Simulation summary

HgLi₂SBr₂ in Cmc2₁ by r2SCAN+rVV10 -> minimum optical phonon frequency at q = 0 31 1/cm, highest Γ-point phonon frequency including LO–TO splitting 400 1/cm, average frequency of the IR-active modes 50 1/cm
AuNaTe in Pnma by r2SCAN+rVV10 -> minimum optical phonon frequency at q = 0 17 1/cm, highest Γ-point phonon frequency including LO–TO splitting 203 1/cm
elpasolite AlLiK₂F₆ by r2SCAN+rVV10 -> minimum optical phonon frequency at q = 0 130 1/cm, highest Γ-point phonon frequency including LO–TO splitting 661 1/cm
LaCl3 in Pm-3m by r2SCAN+rVV10 -> minimum optical phonon frequency at q = 0 -75 1/cm, highest Γ-point phonon frequency including LO–TO splitting 266 1/cm
Ga₂Y in P6/mmm by r²SCAN -> minimum optical phonon frequency at q = 0 51 1/cm, frequency of the highest optical mode at q = 0 neglecting LO–TO splitting 275 1/cm
MoMgTeO₆ in P2₁2₁2 by r2SCAN+rVV10 -> minimum optical phonon frequency at q = 0 60 1/cm, highest Γ-point phonon frequency including LO–TO splitting 985 1/cm, lowest principal value of static εr 6.48